Crystal  Symmetry  Theory  Remark  Result
HfGeMoO6  P4_2nm  r2SCAN+U  -  volume of the unit cell 200.2 Å³; number of formula units Z 2; volume per atom 11.12 Å³
Ni3Sn4  C2/m  r2SCAN  -  volume of the conventional unit cell 248.4 Å³; number of formula units Z 2
MoPt2-type VPt2  Immm  HSEsol+SOC  -  volume of the conventional unit cell (6 atoms) 83.38 Å³; volume per atom 13.90 Å³
SrRhAl  P4/nmm  r2SCAN  -  volume of the unit cell (78 atoms) 2148 Å³; volume per atom 27.54 Å³
YMn2GeSi  I4mm  r2SCAN  doubtful  volume of the unit cell 163.7 Å³; number of formula units Z 2
AuBiS2  R-3m  r2SCAN+D4  -  unit cell volume (hexagonal axes, 12 atoms) 337.8 Å³
PtAgCu2  P4/mmm  PBEsol  -  unit cell volume 54.02 Å³; number of formula units Z 1
MoAl3Cu2  P4/mmm  HSE06  -  cell volume (6 atoms) 83.61 Å³
Hf6PtC4  C2/m  r2SCAN  -  volume of the conventional unit cell 331.8 Å³; number of atoms in the cell 22
CaNi2Si  P63/mmc  SCAN  -  conventional cell volume (Z = 2) 132.5 Å³
TiWRh2  P4/mmm  PBEsol  -  cell volume V 57.74 Å³; number of atoms in the cell 4
K2SbOF5  P2_1/m  r2SCAN  -  cell volume V 276.7 Å³; number of atoms in the cell 18